First-principles data

Within DFT-r2SCAN, C [Fd-3m] is found to have a cell volume (8 atoms) of 45.04 Å³.

Within DFT-r2SCAN, NiPd3 [P63/mmc] is found to have a cell volume of 113.5 Å³, a number of formula units Z of 2 and a volume per atom of 14.19 Å³.

Within r²SCAN+rVV10, Ba2PtSi2O7 [P-421m, #113] is found to have a cell volume (24 atoms) of 375.1 Å³.

Ba2RhAs [P21/m, #11] was studied in r²SCAN+rVV10, where its cell volume (Z = 2) equals 236.6 Å³ and its volume per atom equals 29.57 Å³.

Within OFR2, LaTi2Al4 [I4/mmm, #139] is found to have a cell volume (14 atoms) of 264.9 Å³.

Within DFT-PBEsol, ordered HgSe0.75Te0.25 [P3m1, #156] is found to have a cell volume (8 atoms) of 242.0 Å³.

CsCuZnTiS4 [P2] was studied in HSEsol, where its cell volume (Z = 1) equals 215.9 Å³.

Within GFN1-xTB (tight binding), In4GaAlN6 [P3m1, #156] is found to have a cell volume of 189.6 Å³ and a number of formula units Z of 1.

Within PET-MAD-S 1.6 (machine-learned potential), HfNb2N [P4/nmm] is found to have a cell volume of 119.8 Å³ and a number of formula units Z of 2.

C4H6 [C2/m, #12] was studied in DFT (LDA), where its cell volume equals 151.5 Å³ and its number of atoms in the cell equals 20.

Zn2HfSnN4 [P21] was studied in DFT-r2SCAN, where its cell volume (16 atoms) equals 215.0 Å³ and its volume per atom equals 13.44 Å³.

Within DFT-r2SCAN, CoCu3Al4 [P4/mmm, #123] is found to have a cell volume (Z = 1) of 100.2 Å³.

delafossite copper(I) ferrite [R-3m, #166] was studied in DFT-HSE06, where its cell volume (hexagonal axes, Z = 3) equals 137.3 Å³ and its volume per atom equals 11.44 Å³.

Sc2InYN4 [Cmmm, #65] was studied in PET-OMat-S (machine-learned potential), where its cell volume equals 203.8 Å³ and its number of atoms in the cell equals 16.

Within DFT-PBEsol, CaMn2Sb2 [P-3m1, #164] is found to have a cell volume of 120.1 Å³ and a number of atoms in the cell of 5.

Within BLYP, BaCoF4 [Cmc21, #36] is found to have a cell volume (24 atoms) of 386.4 Å³.

Ba3In2Sn7 [R-3m, #166] was studied in DFT-r2SCAN, where its cell volume (hexagonal axes, Z = 3) equals 1153 Å³.

Within DFT-r2SCAN, β-NaFeO2-type zinc germanium dinitride is found to have a cell volume (16 atoms) of 182.4 Å³.

Fe (elemental iron) [I4/mmm, #139] was studied in WC, where its cell volume (2 atoms) equals 20.72 Å³.

Within DFT-PBEsol, TaNb9 [P4/mmm, #123] is found to have a cell volume of 174.5 Å³, a number of formula units Z of 1 and a volume per atom of 17.45 Å³.

La27Pt17Sn [P1, #1] was studied in DFT-r2SCAN, where its cell volume (Z = 1) equals 1275 Å³ and its volume per atom equals 28.34 Å³.

Within DFT-PBEsol, Tb3ZrAs4 [Cmmm, #65] is found to have a cell volume of 359.7 Å³ and a number of atoms in the cell of 16.

TaRhCoCu [F-43m] was studied in OFR2, where its cell volume (Z = 4) equals 210.0 Å³ and its volume per atom equals 13.13 Å³.

MgAg2Sb [I4/mmm] was studied in DFT-r2SCAN, where its cell volume equals 160.0 Å³, its number of atoms in the cell equals 8 and its volume per atom equals 20.00 Å³.

Within DFT-r2SCAN, Zr4TiSnO12 [P21] is found to have a cell volume (Z = 2) of 418.3 Å³.

RbV3NbO9 [Pmn21, #31] was studied in PBE+U, where its cell volume equals 374.6 Å³, its number of atoms in the cell equals 28 and its volume per atom equals 13.38 Å³.

Within DFT-r2SCAN, Sr2ZrTiO6 [I4/m, #87] is found to have a cell volume of 258.0 Å³, a number of formula units Z of 2 and a volume per atom of 12.90 Å³.

Within DFT-r2SCAN, Th3Pt3Sb4 [I-43d, #220] is found to have a cell volume of 980.0 Å³ and a number of formula units Z of 4.

Within DFT-PBE, YSc6AlN8 [Pmm2] is found to have a cell volume (Z = 1) of 185.8 Å³ and a volume per atom of 11.61 Å³.

Sn2GePb [P-4m2] was studied in PET-MAD-S 1.6 (machine-learned potential), where its cell volume equals 134.5 Å³ and its number of atoms in the cell equals 4.

Within SevenNet-l3i5 (machine-learned potential), MgZn5O6 [Cm, #8] is found to have a cell volume of 297.1 Å³, a number of atoms in the cell of 24 and a volume per atom of 12.38 Å³.

TiW [Cmmm, #65] was studied in DFT-PBEsol, where its cell volume equals 62.54 Å³ and its number of formula units Z equals 2.